DFT-r2SCAN gives GaB3PSb2As (Pm, #6) a unit cell volume (8 atoms) of 139.1 Å³ and a volume per atom of 17.39 Å³. DFT-PBE predicts that bismuth oxyselenide (Bi2O2Se) (I4/mmm, #139) has a volume of the conventional unit cell of 191.2 Å³ and a number of atoms in the cell of 10. DFT-r2SCAN gives TaTi8 (I4/mmm, #139) a volume of the unit cell of 313.9 Å³ and a number of atoms in the cell of 18. PET-MAD-S 1.6 (machine-learned potential) predicts that Ti2SiC (P4/mmm, #123) has a volume of the conventional unit cell of 52.84 Å³ and a number of formula units Z of 1. DFT-PBEsol predicts that Pd2Pt2GeSi (Cm, #8) has a unit-cell volume (24 atoms) of 377.6 Å³. DFT-r2SCAN predicts that AlPt3O2 (P-3m1, #164) has a unit-cell volume of 216.5 Å³ and a number of atoms in the cell of 18. DFT-PBE predicts that defect chalcopyrite CdAl2S4 (I-4) has a unit-cell volume (Z = 2) of 325.7 Å³. DFT-PBE gives NiFeO2 (Fd-3m, #227) (remark: not the ground state) a volume of the unit cell of 610.6 Å³ and a number of formula units Z of 16. MACE-MPA-0 (machine-learned potential) gives NaTl-type InLi a cell volume V of 325.2 Å³ and a number of atoms in the cell of 16. DFT-PBEsol predicts that RhRb3H6 (Fm-3m, #225) has a unit cell volume of 640.8 Å³, a number of atoms in the cell of 40 and a volume per atom of 16.02 Å³. DFT-r2SCAN predicts that TaW2N5 (P21/c) has a unit-cell volume of 343.0 Å³ and a number of formula units Z of 4. BLYP gives willemite-II silicon nitride a unit cell volume (28 atoms) of 282.0 Å³ and a volume per atom of 10.07 Å³. DFT-PBEsol gives AlRh5CoMo (Pmmm, #47) a unit cell volume of 105.8 Å³ and a number of formula units Z of 1. PET-MAD-S 1.6 (machine-learned potential) predicts that Al3CuMg3Ge2 (P-62m, #189) has a unit cell volume of 155.2 Å³ and a number of atoms in the cell of 9. DFT-PBEsol predicts that Al3In3Sb2P2As2 (Cm, #8) has a unit cell volume of 629.4 Å³ and a number of formula units Z of 2. DFT-r2SCAN gives Mn2BaN2 (I4/mmm, #139) a cell volume V of 145.5 Å³ and a number of formula units Z of 2. DFT-PBEsol predicts that AlB2-type niobium diboride has a conventional cell volume (Z = 1) of 27.30 Å³. DFT-r2SCAN gives In2CuRh4Cr (P4/mmm, #123) a unit-cell volume of 118.8 Å³, a number of formula units Z of 1 and a volume per atom of 14.85 Å³. DFT-r2SCAN gives Hg4CdS5 (C2) a volume of the conventional unit cell of 498.2 Å³, a number of formula units Z of 2 and a volume per atom of 24.91 Å³. DFT-r2SCAN predicts that NpNaF6 (Fm-3m, #225) has a unit cell volume (32 atoms) of 655.4 Å³ and a volume per atom of 20.48 Å³. DFT-r2SCAN predicts that K2GeH2 (P21/m) has a volume of the conventional unit cell (10 atoms) of 237.2 Å³. DFT-PBEsol predicts that AlCoPtMn (F-43m, #216) has a cell volume V (Z = 4) of 206.6 Å³. DFT-PBE predicts that Ta2SiGe (Pmm2) has a unit cell volume (4 atoms) of 66.45 Å³. PET-OMAD-S (machine-learned potential) predicts that Ti4C3As (R-3m, #166) has a unit cell volume (hexagonal axes, Z = 3) of 276.5 Å³ and a volume per atom of 11.52 Å³.